{"formula": "Ti4Re3Ni", "sg": "Im-3m", "xc": "r2SCAN, from the Fermi surface", "mean plasma frequency [eV]": 5.01}
{"formula": "monoclinic ZrTa2S6", "sg": "No. 12", "xc": "r2SCAN+rVV10, from the Fermi surface", "mean plasma frequency [eV]": 3.64}
{"formula": "Ti5CuSb3", "sg": "P63/mcm", "xc": "r2SCAN, from the Fermi surface", "mean plasma frequency [eV]": 2.54}
{"formula": "cubic TaW", "sg": "No. 227", "xc": "r2SCAN, from the Fermi surface", "mean plasma frequency [eV]": 7.86}
{"formula": "orthorhombic K4Pd", "sg": "No. 63", "xc": "r2SCAN+rVV10, from the Fermi surface", "mean plasma frequency [eV]": 3.01}